compound & symmetry & system & functional & result \\
\hline
Ti$_4$PN$_2$S & No. 187 & - & SCAN & volume 12.1 Å³ per atom \\
Pr(NO$_3$)$_3$·6H$_2$O & No. 2 & - & r2SCAN+rVV10 & n(N 2p) per atom summed over filled states 1.8; VBM-referenced center of mass of the occupied N 2p partial DOS -7.63 eV; n(H 1s) per atom summed over filled states 0.4; VBM-referenced center of mass of the occupied H 1s partial DOS -6.63 eV; n(Pr 5d) per atom summed over filled states 1.1; VBM-referenced center of mass of the occupied Pr 5d partial DOS -3.50 eV \\
HfTaIn$_4$ & No. 123 & - & GGA-PBEsol & lowest zone-centre optic mode frequency (negative when imaginary) 62.06 cm⁻¹ \\
LiEu2RhN2 & Pmmm & - & r²SCAN & site-resolved magnetic moment (Eu) 6.52 μ_B; site-resolved magnetic moment (Rh) -0.05 μ_B \\
Ta$_2$Te$_3$ & No. 12 & - & r²SCAN & energy below which phonons contribute half of the electrical resistivity at 77 K 8.3 meV \\
AgAuTe & No. 12 & n-type carriers & HSE06+SOC & absolute Seebeck coefficient S(T = 300 K) at doping level N = 1e+18 cm⁻³ 5 μV K⁻¹; absolute Seebeck coefficient S(T = 300 K) at doping level N = 1e+19 cm⁻³ 5 μV K⁻¹; absolute Seebeck coefficient S(T = 300 K) at doping level N = 1e+20 cm⁻³ 4 μV K⁻¹; absolute Seebeck coefficient S(T = 300 K) at doping level N = 1e+21 cm⁻³ -10 μV K⁻¹ \\
Ca$_2$FeO$_4$ & No. 142 & - & r2SCAN+U & orbital-resolved DOS at E$_F$ for Ca 3d (eV⁻¹ per Ca atom) 0.010; orbital-resolved DOS at E$_F$ for Fe 3d (eV⁻¹ per Fe atom) 0.16; orbital-resolved DOS at E$_F$ for O 2p (eV⁻¹ per O atom) 0.11 \\
CaNi$_2$O$_4$ & No. 12 & - & r2SCAN+U & volume 11.2 Å³ per atom \\